HgCd₂Zn₃Te₆ in P3m1 | GGA-PBEsol | bulk modulus B0 45 GPa